Simulation summary

| Crystal | Space group | Case | Method | Remark | Formation energy from the elements [eV/atom] | measured |
|---|---|---|---|---|---|---|
| Nb$_2$WReS$_8$ | Pm | - | HSE06 | doubtful: it includes the strain energy of another functional's geometry | -1.01 | - |
| InAs$_3$ | R-3m | - | r²SCAN | - | -0.12 | - |
| WMoSi2C4 | P3m1 | - | HSE06 | - | 0.23 | - |
| Mg$_{0.514}$Cd$_{0.486}$Te | F-43m | random solid solution | r2SCAN+rVV10 | - | -0.78 | - |
| NbRh$_3$Sn$_2$ | Imma | - | r²SCAN | - | -0.42 | - |
| Cs$_3$Co$_2$F$_9$ | C2/c | - | r2SCAN+U | - | -2.61 | - |
| V$_2$Pt$_3$ | I4/mmm | - | r²SCAN | - | -0.61 | - |
| K$_2$CdSiO$_4$ | Pca2$_1$ | - | r²SCAN | - | -2.22 | - |
| MnFe$_6$Pt$_2$Ni | P4mm | - | WC | doubtful: it includes the strain energy of another functional's geometry | -0.02 | - |
| Fe$_3$CoPt$_2$ | P4/mmm | - | r²SCAN | - | -0.27 | - |
| Ba$_2$Pd$_3$PtSb$_4$ | P-4m2 | - | r²SCAN | - | -0.86 | - |
| WFeB2 | Pnma | - | PET-OMat-S (machine-learned potential) | - | -0.30 | - |
| Ca$_2$Fe$_2$O$_7$ | Fd-3m | - | r2SCAN+U | - | -1.88 | - |
| BaCa$_2$Au$_4$ | P-1 | - | r²SCAN | - | -0.78 | - |
| Ba$_3$Ag$_4$Sn$_2$ | C2/m | - | r²SCAN | - | -0.43 | - |
| TiNb3C4 | Pmm2 | - | RPA@r2SCAN | - | -0.30 | - |
| phenacite (Be$_2$SiO$_4$) | - | - | HSEsol | - | -2.98 | formation enthalpy -2145 kJ/mol (trigonal) |
| Y$_2$ScSi$_2$ | P4/mbm | - | r²SCAN | - | -0.83 | - |
| Hf3In2Ga | Cmcm | - | r²SCAN | - | -0.29 | - |
| La$_2$PdPtGe$_4$ | C2/m | 2/2 SL | AM05 | doubtful: it includes the strain energy of another functional's geometry | -0.89 | - |
| RbRhTe2 | R3m | - | r²SCAN | doubtful: two programs disagree under PBEsol | -0.73 | - |
| ZrVGe | I4/mmm | - | MACE-MPA-0 (machine-learned potential) | - | -0.66 | - |
| K$_2$NaMnH$_6$ | Fm-3m | - | r²SCAN | - | -0.23 | - |
| Hf$_3$Ag | Pm-3n | - | r²SCAN | - | 0.07 | - |